DFT results

ScCu2Si2 (space group I4/mmm), neutral Sc monovacancy, 25-atom supercell, elemental reference states; r2SCAN; E_form 3.81 eV
CaH12O6Cl2 (space group P321), neutral interstitial H, 42-atom supercell, elemental reference states; SevenNet-l3i5 (machine-learned potential) (remark: doubtful: the cell's symmetry or starting geometry may have kept it from a lower structure); E_form 0.83 eV
CsAuTe2Se (space group C2/c), neutral Cs monovacancy, 40-atom supercell, elemental reference states; WC (remark: doubtful: it includes the strain energy of another functional's geometry); E_form 3.42 eV
Ti6C5 (space group C2/m), neutral C monovacancy, 4h site at (0, 0.17, 0.5), C-rich conditions; r2SCAN; E_form 1.88 eV
Ba2La4As3N2 (space group I4/mmm), neutral La monovacancy, 33-atom supercell, elemental reference states; r2SCAN+SOC (remark: doubtful: it includes the strain energy of another functional's geometry); E_form 1.89 eV
Zr2AlN (space group Cmcm), neutral N monovacancy, under nitrogen-rich conditions; r2SCAN; E_form 3.62 eV
MgTi5Ni6 (space group C2/m), neutral Mg on the Ti site (site 3 of 3), 24-atom supercell, elemental reference states; HSE06 (remark: doubtful: it includes the strain energy of another functional's geometry); E_form -0.31 eV
Mg3VO4 (space group Pm-3m), neutral O vacancy (next to 6 Mg), 32-atom cell, from the pure elements; PBEsol; E_form 6.83 eV
ordered TiPdNiIn0.5Al0.5 (space group P-4m2), neutral Pd monovacancy, 32-atom supercell, elemental reference states; HSE06 (remark: doubtful: it includes the strain energy of another functional's geometry); E_form 1.86 eV
Ti3ZnCN (space group P-3m1), neutral B interstitial, 48-atom cell, from the pure elements; PET-OMAD-S (machine-learned potential); E_form -0.44 eV
gamma-Ir2Zn11, neutral Ir monovacancy, under iridium-rich conditions; r2SCAN; E_form 1.58 eV
Tb5Ag2Sb (space group Fmmm), neutral Sb vacancy, Sb-rich; r2SCAN+rVV10; E_form 4.05 eV
kotulskite (palladium monotelluride), neutral Te monovacancy, under tellurium-rich conditions; r2SCAN; E_form 1.18 eV
ordered Ba0.5Ca0.5IrN (space group P-4m2), neutral Ir monovacancy, 24-atom supercell, elemental reference states; r2SCAN (remark: doubtful); E_form 1.39 eV
Ba2RuAlO6 (space group R-3m), neutral Ru-on-Al antisite (site 2 of 2), 40-atom cell, from the pure elements; r2SCAN+D3(BJ) (remark: not the ground state); E_form 5.44 eV
Ca2SnS4 (space group Ama2), neutral Sn-on-Ca antisite (5-fold site), 28-atom cell, from the pure elements; r2SCAN; E_form 4.11 eV